1. K2O7P2Pb (space group P-1): r2SCAN EFG tensor eigenvalue Vzz for Pb -8.15 ×10²¹ V/m², EFG asymmetry (Pb) 0.87
2. La6MnSb2 (space group P-62m): r2SCAN+rVV10 EFG tensor eigenvalue Vzz for Mn 0.56 ×10²¹ V/m², EFG asymmetry (Mn) 0.00, Mn quadrupolar coupling magnitude 4.50 MHz, position of the highest-frequency peak in the manganese NQR spectrum 1.35 MHz, EFG tensor eigenvalue Vzz for Sb 1.67 ×10²¹ V/m², EFG asymmetry (Sb) 0.00
3. AlCMn2 (space group R3m): r2SCAN EFG tensor eigenvalue Vzz for Al -2.34 ×10²¹ V/m², EFG asymmetry (Al) 0.00, Al quadrupolar coupling magnitude 8.30 MHz, position of the highest-frequency peak in the aluminum NQR spectrum 2.49 MHz, EFG tensor eigenvalue Vzz for C 0.59 ×10²¹ V/m², EFG asymmetry (C) 0.00
4. AtO6Sr3 (space group R-3): r2SCAN EFG tensor eigenvalue Vzz for Sr -3.45 ×10²¹ V/m², EFG asymmetry (Sr) 0.52, Sr quadrupolar coupling magnitude 25.5 MHz, position of the highest-frequency peak in the strontium NQR spectrum 4.15 MHz
5. LaZrSb3 (space group Pbcm): r2SCAN+rVV10 EFG tensor eigenvalue Vzz for La -4.68 ×10²¹ V/m², EFG asymmetry (La) 0.05, La quadrupolar coupling magnitude 23.3 MHz, position of the highest-frequency peak in the lanthanum NQR spectrum 4.99 MHz, EFG tensor eigenvalue Vzz for Zr -7.41 ×10²¹ V/m², EFG asymmetry (Zr) 0.02
6. Br6GaNa2Pu (space group R3): r2SCAN+U EFG tensor eigenvalue Vzz for Ga 0.57 ×10²¹ V/m², EFG asymmetry (Ga) 0.32, Ga quadrupolar coupling magnitude 2.36 MHz, position of the highest-frequency peak in the gallium NQR spectrum 1.20 MHz
7. Ni2O(PO4) (space group Pnma): r2SCAN+U EFG tensor eigenvalue Vzz for P -3.18 ×10²¹ V/m², EFG asymmetry (P) 0.03
8. PdSi2Zr2 (space group C2/m): r2SCAN EFG tensor eigenvalue Vzz for Pd -3.32 ×10²¹ V/m², EFG asymmetry (Pd) 0.66, Pd quadrupolar coupling magnitude 53.0 MHz, position of the highest-frequency peak in the palladium NQR spectrum 14.8 MHz
9. Nb4WIr5 (space group P4/mmm): r2SCAN EFG tensor eigenvalue Vzz for W 7.29 ×10²¹ V/m², EFG asymmetry (W) 0.00
10. ordered Cs0.5Na0.5Br (space group P4/nmm): r2SCAN+rVV10 EFG tensor eigenvalue Vzz for Cs 0.25 ×10²¹ V/m², EFG asymmetry (Cs) 0.00, Cs quadrupolar coupling magnitude 0.021 MHz, position of the highest-frequency peak in the cesium NQR spectrum 0.004 MHz, EFG tensor eigenvalue Vzz for Na 0.031 ×10²¹ V/m², EFG asymmetry (Na) 0.00
11. B2CY (space group Pbam): r2SCAN EFG tensor eigenvalue Vzz for Y 2.93 ×10²¹ V/m², EFG asymmetry (Y) 0.76, EFG tensor eigenvalue Vzz for C 0.94 ×10²¹ V/m², EFG asymmetry (C) 0.40
12. GaNi4Y (space group Cmmm): r2SCAN EFG tensor eigenvalue Vzz for Y 8.05 ×10²¹ V/m², EFG asymmetry (Y) 0.37, EFG tensor eigenvalue Vzz for Ga 7.19 ×10²¹ V/m², EFG asymmetry (Ga) 0.77, Ga quadrupolar coupling magnitude 29.7 MHz, position of the highest-frequency peak in the gallium NQR spectrum 16.3 MHz